Computed values

At the r2SCAN with HSE06 band edges level, Rb vacancy in RbSn2(PO4)3 (space group R-3) (site 3a at 0 0 0) (remark: further charges may be stable) shows a number of singly occupied orbitals in the 0 charge state of 1 and a number of singly occupied orbitals in the -1 charge state of 0.00.
According to r2SCAN with HSE06 band edges, a Ba-for-K substitution in potassium lead sulfate (space group R-3m, #166) (remark: further charges may be stable) has a number of singly occupied orbitals in the +1 charge state of 0.00 and a number of singly occupied orbitals in the 0 charge state of 1.
At the r2SCAN+rVV10 with HSE06 band edges level, a Sb-for-W substitution in WO(P2O7) (space group C2/m, #12) shows a number of singly occupied orbitals in the 0 charge state of 1 and a number of singly occupied orbitals in the -1 charge state of 0.00.
According to r2SCAN+rVV10 with HSE06 band edges, an Ag-on-In antisite in AgInTeSe (space group Cc, #9) (remark: further charges may be stable) has a number of singly occupied orbitals in the 0 charge state of 2, a number of singly occupied orbitals in the -1 charge state of 1 and a number of singly occupied orbitals in the -2 charge state of 0.00.
At the r2SCAN with HSE06 band edges level, a W-for-Nb substitution in wolframite indium niobate (remark: Its formation energy is below zero at every Fermi level, so either the crystal takes up this defect in bulk, or a competing phase that would limit it isn't listed) shows a number of singly occupied orbitals in the +1 charge state of 0.00, a number of singly occupied orbitals in the 0 charge state of 1, a number of singly occupied orbitals in the -1 charge state of 2 and a number of singly occupied orbitals in the -2 charge state of 1.
According to r2SCAN with HSE06 band edges, a Nb vacancy defect in Li2TaNbO6 (space group R3, #146) (remark: further charges may be stable) has a number of singly occupied orbitals in the +3 charge state of 2, a number of singly occupied orbitals in the 0 charge state of 1 and a number of singly occupied orbitals in the -5 charge state of 0.00.
At the r2SCAN with HSE06 band edges level, interstitial W in ZnWO4 (space group P2/c) (remark: further charges may be stable) shows a number of singly occupied orbitals in the +6 charge state of 0.00, a number of singly occupied orbitals in the +4 charge state of 0.00, a number of singly occupied orbitals in the +2 charge state of 0.00, a number of singly occupied orbitals in the +1 charge state of 1 and a number of singly occupied orbitals in the 0 charge state of 0.00.
According to r2SCAN with HSE06 band edges, a K-for-Ba substitution in Ba2ZrTiO6 (space group Fm-3m, #225) has a number of singly occupied orbitals in the +1 charge state of 0.00, a number of singly occupied orbitals in the 0 charge state of 1 and a number of singly occupied orbitals in the -1 charge state of 0.00.
At the r2SCAN+rVV10 with HSE06 band edges level, a H vacancy defect in CH10AlFN2O6P2 (space group Cmcm, #63) (on the 8f position with (x, y, z) = (0, 0.52, 0.63)) shows a number of singly occupied orbitals in the +1 charge state of 0.00, a number of singly occupied orbitals in the 0 charge state of 1 and a number of singly occupied orbitals in the -1 charge state of 0.00.
At the r2SCAN with HSE06 band edges level, a C vacancy defect in hexagonal Al4SiC4 (Wyckoff position 2b at (1/3, 2/3, 0.98)) (remark: further charges may be stable) shows a number of singly occupied orbitals in the +2 charge state of 0.00, a number of singly occupied orbitals in the +1 charge state of 1 and a number of singly occupied orbitals in the 0 charge state of 0.00.
At the r2SCAN+rVV10 with HSE06 band edges level, a S-on-Cd antisite in Cd4SeS3 (space group R3m, #160) (Wyckoff position 3a (0, 0, 0.5)) (remark: further charges may be stable) shows a number of singly occupied orbitals in the +1 charge state of 1, a number of singly occupied orbitals in the 0 charge state of 0.00, a number of singly occupied orbitals in the -1 charge state of 1 and a number of singly occupied orbitals in the -2 charge state of 0.00.
According to r2SCAN with HSE06 band edges, a N-for-O substitution in silicon oxide phosphate (space group R-3, #148) (on the 18f position with (x, y, z) = (0.02, 0.82, 0.41)) has a number of singly occupied orbitals in the +1 charge state of 0.00, a number of singly occupied orbitals in the 0 charge state of 1 and a number of singly occupied orbitals in the -1 charge state of 0.00.
According to r2SCAN with HSE06 band edges, a W-on-Te antisite in BaWTeO5F2 (space group P2_1/c, #14) has a number of singly occupied orbitals in the +2 charge state of 0.00, a number of singly occupied orbitals in the +1 charge state of 1, a number of singly occupied orbitals in the 0 charge state of 0.00, a number of singly occupied orbitals in the -1 charge state of 1 and a number of singly occupied orbitals in the -2 charge state of 0.00.
At the r2SCAN with HSE06 band edges level, Cl vacancy in La(CN2)Cl (space group P21/m) shows a number of singly occupied orbitals in the +1 charge state of 0.00, a number of singly occupied orbitals in the 0 charge state of 1 and a number of singly occupied orbitals in the -1 charge state of 0.00.
At the r2SCAN with HSE06 band edges level, Ta on U's site in K2UO4 (space group I4/mmm) shows a number of singly occupied orbitals in the +1 charge state of 0.00, a number of singly occupied orbitals in the 0 charge state of 1 and a number of singly occupied orbitals in the -1 charge state of 0.00.
According to r2SCAN with HSE06 band edges, Co in an interstitial position in anatase titanium dioxide (remark: further charges may be stable) has a number of singly occupied orbitals in the +4 charge state of 1, a number of singly occupied orbitals in the +3 charge state of 2, a number of singly occupied orbitals in the +2 charge state of 3 and a number of singly occupied orbitals in the +1 charge state of 2.
According to r2SCAN+rVV10 with HSE06 band edges, an O interstitial in Ge3Sb2O9 (space group P6_3/m, #176) (remark: further charges may be stable) has a number of singly occupied orbitals in the 0 charge state of 0.00, a number of singly occupied orbitals in the -1 charge state of 1 and a number of singly occupied orbitals in the -2 charge state of 0.00.
According to r2SCAN with HSE06 band edges, a Ga-on-Sr antisite in Sr3Ga4O9 (space group P-1, #2) (2i position, fractional coordinates 0.31, 0.21, 0.46) has a number of singly occupied orbitals in the +1 charge state of 0.00, a number of singly occupied orbitals in the 0 charge state of 1 and a number of singly occupied orbitals in the -1 charge state of 0.00.
According to r2SCAN with HSE06 band edges, S vacancy in Zn5SeS4 (space group I-4m2) (site 4f at 0 0.5 0.65) has a number of singly occupied orbitals in the +2 charge state of 0.00, a number of singly occupied orbitals in the 0 charge state of 0.00, a number of singly occupied orbitals in the -1 charge state of 1 and a number of singly occupied orbitals in the -2 charge state of 0.00.
At the r2SCAN with HSE06 band edges level, an Al interstitial in GaAl3N4 (space group Pm, #6) shows a number of singly occupied orbitals in the +3 charge state of 0.00, a number of singly occupied orbitals in the +1 charge state of 0.00, a number of singly occupied orbitals in the 0 charge state of 1 and a number of singly occupied orbitals in the -1 charge state of 0.00.
At the r2SCAN with HSE06 band edges level, S on O's site in MgO (space group Fm-3m) (remark: further charges may be stable) shows a number of singly occupied orbitals in the +1 charge state of 1 and a number of singly occupied orbitals in the 0 charge state of 0.00.
At the r2SCAN with HSE06 band edges level, interstitial Ca in Ca3BN3 (space group P4/mmm) (remark: further charges may be stable) shows a number of singly occupied orbitals in the +2 charge state of 0.00, a number of singly occupied orbitals in the +1 charge state of 1 and a number of singly occupied orbitals in the 0 charge state of 0.00.
According to r2SCAN+rVV10 with HSE06 band edges, a Cd vacancy defect in Mg2CdSeS2 (space group Cmc2_1, #36) has a number of singly occupied orbitals in the +2 charge state of 0.00, a number of singly occupied orbitals in the 0 charge state of 0.00, a number of singly occupied orbitals in the -1 charge state of 1 and a number of singly occupied orbitals in the -2 charge state of 0.00.
According to r2SCAN+rVV10 with HSE06 band edges, O on a lattice site in trigonal selenium (space group P3_121, #152) has a number of singly occupied orbitals in the 0 charge state of 0.00, a number of singly occupied orbitals in the -1 charge state of 1 and a number of singly occupied orbitals in the -2 charge state of 0.00.
According to r2SCAN with HSE06 band edges, W vacancy in Mg3WO6 (space group R-3) (site 3b at 0 0 0.5) has a number of singly occupied orbitals in the +4 charge state of 2, a number of singly occupied orbitals in the +3 charge state of 1, a number of singly occupied orbitals in the -1 charge state of 1 and a number of singly occupied orbitals in the -2 charge state of 0.00.
According to r2SCAN with HSE06 band edges, Ti in an interstitial position in ferroelectric lithium niobate has a number of singly occupied orbitals in the +4 charge state of 0.00, a number of singly occupied orbitals in the +3 charge state of 1 and a number of singly occupied orbitals in the +2 charge state of 0.00.
According to r2SCAN with HSE06 band edges, a N-for-S substitution in wurtzite-stannite CZTS (Wyckoff position 2a (0, 0.67, 0.38)) (remark: further charges may be stable) has a number of singly occupied orbitals in the 0 charge state of 1 and a number of singly occupied orbitals in the -1 charge state of 0.00.
At the r2SCAN with HSE06 band edges level, Y on Ce's site in CeHf3O8 (space group P-1) shows a number of singly occupied orbitals in the +1 charge state of 0.00, a number of singly occupied orbitals in the 0 charge state of 1 and a number of singly occupied orbitals in the -1 charge state of 0.00.
At the r2SCAN with HSE06 band edges level, a Ga-on-Ag antisite in Ag2GaAlO4 (space group P-3m1, #164) (remark: further charges may be stable) shows a number of singly occupied orbitals in the +2 charge state of 0.00, a number of singly occupied orbitals in the +1 charge state of 1 and a number of singly occupied orbitals in the 0 charge state of 0.00.
At the r2SCAN with HSE06 band edges level, an Al-for-Si substitution in Ca3In2Si3O12 (space group Ia-3d, #230) (remark: further charges may be stable) shows a number of singly occupied orbitals in the 0 charge state of 1 and a number of singly occupied orbitals in the -1 charge state of 0.00.
At the r2SCAN+rVV10 with HSE06 band edges level, a C-for-Sb substitution in RbSb2 (space group C2/m, #12) (4i position, fractional coordinates 0.1, 0, 0.61) shows a number of singly occupied orbitals in the +1 charge state of 0.00, a number of singly occupied orbitals in the 0 charge state of 1 and a number of singly occupied orbitals in the -1 charge state of 0.00.
According to r2SCAN+rVV10 with HSE06 band edges, Cd vacancy in Cd5TeS4 (space group I-4m2) (site 4e at 0 0 0.19) (remark: further charges may be stable) has a number of singly occupied orbitals in the 0 charge state of 0.00, a number of singly occupied orbitals in the -1 charge state of 1 and a number of singly occupied orbitals in the -2 charge state of 0.00.